Simulation summary

GdY2PdPt2In3 [Amm2] by r2SCAN meta-GGA => number of 5d electrons per gadolinium atom in filled states 2.1, gadolinium 5d band centre (filled states only, Fermi level at zero) -2.58 eV, number of 4f electrons per gadolinium atom in filled states 7.1, gadolinium 4f band centre (filled states only, Fermi level at zero) -5.25 eV, number of 4d electrons per yttrium atom in filled states 2.0, yttrium 4d band centre (filled states only, Fermi level at zero) -2.51 eV
Y4InN2S [P-6m2] by r2SCAN meta-GGA => average Y Bader charge 1.73 e, average In Bader charge -1.31 e, average N Bader charge -2.06 e, average S Bader charge -1.50 e
Sr(ClO4)2·4H2O [P-1] by r2SCAN+rVV10 => in-plane electron effective mass 0.59 m_e, electron DOS effective mass 0.56 m_e, effective density of states for electrons at room temperature 1.1e+19 cm⁻³, ΔE to next CB 1.17 eV, hole effective mass 22 m_e, mh* (∥ layers) 18 m_e
ErNi3Al9 [R32] by r2SCAN meta-GGA => small-sphere absorption in water over the 400–700 nm range 8.8 μm²/μm³, small-sphere absorption in water over the 700–1350 nm range 4.1 μm²/μm³
C26H20N2O2S4 [P-1] by r2SCAN+rVV10 => average C Bader charge 0.11 e, average H Bader charge 0.05 e, average O Bader charge -1.20 e, average N Bader charge -1.29 e, average S Bader charge 0.27 e
Mo4RhPt [F-43m] by TM => near-Fermi-level density of states (DOS, window half-width ≈ 0.2 eV) 0.826 states/eV per atom
Fe6CoGe [R-3m] by r2SCAN meta-GGA => compression modulus 169 GPa
NiMo2Si2 [C2/m], -1% [001] uniaxial strain by r2SCAN meta-GGA => distance from silicon to the furthest atom in its first coordination sphere 2.770 Å, mean transverse strain ε_trans 0.347 %
amorphous titanium tantalum barium oxide (Ta/(Ti+Ta+Ba) = 0.19, Ba/(Ti+Ta+Ba) = 0.07) by r2SCAN meta-GGA (remark: a learned potential made the glass) => zero-frequency dielectric constant 30.9
FrLi3Cl4 [Cmcm] by r2SCAN meta-GGA => electron DOS effective mass 0.43 m_e, effective density of states for electrons at room temperature 7e+18 cm⁻³, ΔE to next CB 0.41 eV, hole effective mass 1.6 m_e, density-of-states mass md* for holes 6.1 m_e, effective density of states at the valence band edge at room temperature 3.8e+20 cm⁻³
YSc2Ga [Cmcm] by r2SCAN meta-GGA => electric field gradient Vzz at Y 2.54 ×10²¹ V/m², asymmetry parameter of the electric field gradient at Y 0.18, electric field gradient Vzz at Sc -0.88 ×10²¹ V/m², asymmetry parameter of the electric field gradient at Sc 0.39, modulus of the scandium nuclear quadrupole coupling e²Qq/h 4.66 MHz, highest Sc NQR frequency 0.983 MHz
YMg2SnN [P4/mmm] by r2SCAN meta-GGA => ΔEf -0.89 eV/atom
w-AlN, vacancy–Hf complex (Vac_Al–Hf_Al) by HSE06 hybrid DFT (remark: v_Al can rearrange into a lower defect) => pairing energy ((Hf_Al-Vac_Al)[2+] from Hf_Al[+] + Vac_Al[+], > 0 is attractive) -0.55 eV, pairing energy ((Hf_Al-Vac_Al)[+] from Hf_Al[+] + Vac_Al[0], > 0 is attractive) 0.37 eV, pairing energy ((Hf_Al-Vac_Al)[0] from Hf_Al[+] + Vac_Al[-], > 0 is attractive) 1.33 eV, pairing energy ((Hf_Al-Vac_Al)[-] from Hf_Al[+] + Vac_Al[2-], > 0 is attractive) 1.71 eV, pairing energy ((Hf_Al-Vac_Al)[2-] from Hf_Al[+] + Vac_Al[3-], > 0 is attractive) 2.13 eV
Cu3Cr4Ti2Se12 [C2/c] by r2SCAN meta-GGA => saturation magnetization 0.31 T, spin polarization of the density of states at the Fermi level 47 %
ordered Si0.5Ge0.125Sn0.375 [Cm], -2% [100] uniaxial strain by r2SCAN meta-GGA => lowest optical-branch frequency at the BZ center (negative for an imaginary mode) 61.57 cm-1
ZrNbS4 [P2/m] by r2SCAN+rVV10 => monolayer thickness between outermost atomic centers 3.00 Å, lattice strain on going from bulk to free-standing monolayer 0.0 %, basal spacing of the crystal 6.02 Å, shortest interlayer contact 3.61 Å